{"compound": "Fe0.74Zr0.13Si0.07Co0.06 glass", "method": "DFT-r2SCAN", "remark": "a learned potential made the glass; some cells are partly ordered", "harmonic heat capacity (500 K) [J/(g K)]": 0.412, "harmonic heat capacity (600 K) [J/(g K)]": 0.416}
{"compound": "tetragonal Ir2ZrIn", "space_group": "I4/mmm, no. 139", "method": "DFT-r2SCAN", "electron phonon coupling lambda": 0.19, "three lowest branches share of lambda [%]": 48, "superconducting temperature [K]": 0.00, "superconducting temperature anisotropic [K]": 0.00, "Sommerfeld coefficient with phonon enhancement [mJ/(K² mol of formula units)]": 2.6, "states of both spins at Fermi level [per eV per atom]": 0.23}
{"compound": "orthorhombic Ta2Pd3S8", "space_group": "Pbam, no. 55", "method": "DFT-r2SCAN", "energy above hull [meV/atom]": 0.0, "cohesive energy [eV/atom]": 4.82, "density [g/cm³]": 5.74, "formation energy with spin-orbit coupling [eV/atom]": -0.830}
{"compound": "monoclinic RuP3O9", "space_group": "P21/c, no. 14", "method": "DFT-HSE06", "calculated band gap [eV]": 2.40}
{"compound": "cubic Ho2(CO3)3", "space_group": "I213, no. 199", "method": "DFT-HSE06", "remark": "4f levels left out", "calculated band gap [eV]": 7.81}
{"compound": "FeVTe3", "space_group": "P21/m", "method": "r²SCAN+rVV10", "barrier to sliding [meV/Å²]": 4.64, "barrier to sliding, at the harder gap if there are two [meV/Å²]": 4.64}
{"compound": "hexagonal Sc5Si3", "space_group": "P63/mcm, no. 193", "method": "DFT-r2SCAN", "mean phonon frequency (Sc) [cm-1]": 198, "mean phonon frequency (Si) [cm-1]": 258}
{"compound": "trigonal Rb2MnTeO6", "space_group": "P-31c, no. 163", "method": "r²SCAN with spin–orbit coupling", "magnetic anisotropy constant [MJ/m³]": 0.012, "magnetic anisotropy energy [meV per magnetic atom]": 0.012}